Computed values

Q: What does r²SCAN+rVV10 give for C<sub>10</sub>H<sub>7</sub>ClO (No. 33)?
A: The calculated band gap is 2.70 eV.

Q: What does HSE06 give for BaSrCdBiAs (No. 36)?
A: The calculated band gap is 0.59 eV.

Q: What does r²SCAN give for CoPb (No. 191)?
A: The calculated band gap is 0.00 eV.

Q: What does GW (G₀W₀@PBE) give for Si (No. 12) (biaxially strained by +3.6% in the (010) plane)?
A: The calculated band gap is 1.16 eV.
In experiments on unstrained Si (phase not stated), the band gap is 1.12 eV (near room temperature).

Task: estimate the HSE06 result for LaBN<sub>2</sub> (No. 2).
Answer: calculated band gap 3.25 eV

Task: estimate the SCAN+rVV10 result for BiPSe<sub>3</sub> (No. 11).
Answer: calculated band gap 0.15 eV

Q: What does HSE06 give for Ba<sub>5</sub>Sb<sub>3</sub>F (No. 140)?
A: The calculated band gap is 1.13 eV.

Task: estimate the HISS result for Ru<sub>7</sub>Cu (No. 35).
Answer: calculated band gap 0.00 eV

Q: What does r²SCAN give for SrFePdP (P4/nmm)?
A: The calculated band gap is 0.00 eV.

Task: estimate the HSE06 result for AuAsSe (No. 14).
Answer: calculated band gap 0.94 eV

Task: estimate the HSE06 result for Rb<sub>3</sub>KIn<sub>4</sub>P<sub>4</sub>H<sub>4</sub> (No. 160).
Answer: calculated band gap 2.15 eV

Q: What does r²SCAN+D4 give for LaLuCu<sub>2</sub>O<sub>2</sub>Se<sub>2</sub> (No. 99) (uniaxial strain ∥ [100]: -2.4%, transverse dimensions constant)?
A: The calculated band gap is 1.59 eV.

Task: estimate the r²SCAN+rVV10 result for KAg2ScCl6 (R3).
Answer: calculated band gap 2.84 eV

Task: estimate the HSE06 result for Hg2OI (C2/c).
Answer: calculated band gap 1.60 eV

Task: estimate the r²SCAN50 result for Hg2Zn3S2Se3 (R3m).
Answer: calculated band gap 3.32 eV

Q: What does HISS give for BeCd<sub>3</sub>S<sub>2</sub>Te<sub>2</sub> (No. 160)?
A: The calculated band gap is 1.34 eV.

Task: estimate the rMGGAC result for Tl<sub>2</sub>CdGeO<sub>4</sub> (No. 82).
Answer: calculated band gap 2.10 eV

Q: What does r²SCAN give for Sn<sub>5</sub>S<sub>2</sub>SeTe<sub>2</sub> (No. 107)?
A: The calculated band gap is 0.26 eV.

Q: What does HSE06 give for SrP<sub>8</sub>N<sub>14</sub> (No. 63)?
A: The calculated band gap is 5.58 eV.

Q: What does HSE06 give for In<sub>4</sub>SiS<sub>4</sub> (No. 9)?
A: The calculated band gap is 1.20 eV.

Task: estimate the HSE06+D3(BJ) result for cyclododecasulfur (S) (+2.4% biaxial strain in (010), no Poisson relaxation).
Answer: calculated band gap 3.27 eV
In the lab, unstrained S (native sulfur, Fddd) shows a band gap of 2.6 eV (approximate).

Task: estimate the PBEsol result for Ti<sub>4</sub>CoCu<sub>8</sub>Al<sub>3</sub> (No. 123) (biaxially strained by +0.8% in the (001) plane).
Answer: calculated band gap 0.00 eV

Task: estimate the M06-HF result for ScIn<sub>2</sub>AlN<sub>4</sub> (No. 82).
Answer: calculated band gap 8.90 eV

Q: What does HSE06 give for K<sub>2</sub>Si<sub>2</sub>O<sub>5</sub> (No. 9)?
A: The calculated band gap is 6.17 eV.

Q: What does HSE06 give for C12H32Br2NiO4S6 (P-1)?
A: The calculated band gap is 3.58 eV.

Q: What does rev-vdW-DF2 give for FeNi<sub>3</sub>Al<sub>4</sub> (No. 123) (biaxially strained by -2.4% in the (100) plane)?
A: The calculated band gap is 0.00 eV.

Q: What does HISS+SOC give for Al2TaNbSe8 (Immm)?
A: The calculated band gap is 0.00 eV.

Task: estimate the rVV10 result for MoSn<sub>4</sub>S<sub>10</sub> (No. 12).
Answer: calculated band gap 0.00 eV

Q: What does HSE03 give for a 2D sheet of Pt<sub>2</sub>SSe<sub>3</sub>?
A: The calculated band gap is 1.88 eV.

Q: What does HSEsol give for Sr<sub>7</sub>Ga<sub>16</sub>PoTe<sub>16</sub>Se<sub>16</sub> (No. 3)?
A: The calculated band gap is 1.85 eV.

Q: What does B3LYP give for Sr(OH)<sub>2</sub> (No. 62)?
A: The calculated band gap is 5.99 eV.

Task: estimate the HSE06 result for CeZn<sub>3</sub>As<sub>3</sub> (No. 40).
Answer: calculated band gap 0.74 eV